DFT results

According to r2SCAN+rVV10, KZn2TlSb2 in P-3m1 has a m_n* parallel to the (001) plane of 0.25 m0 and an electron effective mass along the c axis of 0.32 m0.
At the r2SCAN+rVV10 level, AsSeI in P2_1/c shows an electron effective mass along b of 0.37 m0, an electron mass in a direction 11° away from the perpendicular to the b–c plane of 0.75 m0 and a m_e* (11° from [001]) of 1.3 m0.
According to r2SCAN+rVV10, RbLaSe2 in P6_3/mmc has a m_n* parallel to the (001) plane of 0.70 m0 and an electron effective mass along the c axis of 0.68 m0.
At the r2SCAN+rVV10 level, C20H14F4O4 in P-1 shows an electron effective mass along an axis tilted 2 degrees from [1−10] of 13 m0.
At the r2SCAN+U level, MgZn2Mn3O8 in P1 shows a m_e* at 18° from the (010) plane normal of 2.4 m0, an electron effective mass along an axis tilted 15 degrees from [10−1] of 3.5 m0 and an electron effective mass along an axis tilted 14 degrees from [101] of 6.2 m0.
At the r2SCAN+rVV10 level, Rb2ZrBr4Cl2 in I4/mmm shows a m_n* parallel to the (001) plane of 1.1 m0.
At the r2SCAN+rVV10 level, SrBi2O4 in R-3m shows a m_n* parallel to the (001) plane of 1.1 m0 and an electron effective mass along the c axis of 42 m0.
At the r²SCAN level, Li2GaAlS4 in I-4 shows a m_n* parallel to the (001) plane of 0.47 m0 and an electron effective mass along the c axis of 0.59 m0.
At the r2SCAN+U level, NiMnO(BO3) in Pc shows an electron effective mass along an axis tilted 20 degrees from [101] of 3.4 m0 and an electron effective mass along an axis tilted 32 degrees from [10−1] of 13 m0.
At the r2SCAN+rVV10 level, C18H18ClNO in P-1 shows a m_e* at 11° from b of 2.8 m0, an effective electron mass at 5° to the a direction of 6.0 m0 and a m_e* (5° from c*) of 24 m0.
At the r²SCAN level, γ-LiIO3 shows an electron effective mass along b of 0.91 m0, an electron effective mass along the c axis of 1.3 m0 and an electron effective mass along a of 3.1 m0.
At the r2SCAN+rVV10 level, Ba2MgSb2 in Cmc2_1 shows an electron effective mass along a of 0.19 m0, an electron effective mass along the c axis of 0.69 m0 and an electron effective mass along b of 0.85 m0.